Computed values

- amorphous Co83B11Si6: DFT (r2SCAN) (remark: a learned potential made the glass) density 8.337 g/cm3, ⟨CN⟩ 12.325, average nearest-neighbor bond length 2.444 Å, formation energy per atom (E_form) 0.024 eV per atom
- B5P2AsSb2 (C2, #5), Bi-on-Sb substitution, 1 in 8: r²SCAN+D3(BJ)-ATM (remark: doubtful: the cell isn't fully relaxed) substitutional energy 1.1 eV
- Mg5Se3S2 (C2/m, #12): r²SCAN+rVV10 ΔE_f -1.6 eV per atom
- Ca2SnS (R-3m, #166): r²SCAN+rVV10 solar absorptivity of the opaque material 51 %, spectral width of the indefinite-permittivity range 0.91 eV, mean imaginary part of the interband dielectric function from 800 to 2500 nm 2.6
- NaRaBS3 (C2/m): DFT (r2SCAN) B–S nearest-neighbor distance 1.82 Å, Na–S nearest-neighbor distance 2.80 Å, Ra–S nearest-neighbor distance 3.34 Å
- Sc2Ru2Al (Immm): DFT (PBEsol) density of states N(E) averaged over approximately E_F ± 0.2 eV 0.690 states/eV per atom
- amorphous As41Ge29Te30: r²SCAN+rVV10 (remark: a learned potential made the glass; this method failed its lab check; its conductivities tend to be low) Allen–Feldman κ at 600 K 0.161 W m-1 K-1
- LaN(100) [Fm-3m]/TiNiSn(100) [F-43m] heterointerface: r²SCAN+rVV10 with HSE06 band edges barrier height for holes going from LaN to TiNiSn -0.26 eV, barrier height for electrons going from TiNiSn to LaN -0.22 eV
- HfZr2C2 (Immm, #71): DFT (r2SCAN) resistivity × MFP, worst axis 21.5 ×10⁻¹⁶ Ω m²
- Ti2WPd (P4/mmm, #123), F at an interstitial site: DFT (r2SCAN) binding energy of a single interstitial F atom 1.86 eV, relaxation volume of one F interstitial 14.3 Å^3, change in the cell's net magnetic moment due to a single fluorine interstitial 0.00 μ_B
- CdZnTe2 (P3m1, #156), Fe-on-Zn substitution, in the growth that favours it most: r²SCAN+rVV10 with HSE06 band edges E_form (E_F at midgap) 0.42 eV
- CrRu2Co (P4/mmm, #123), neutral B at an interstitial site, 32-atom cell, from the pure elements: DFT (PBEsol) E_form -0.1 eV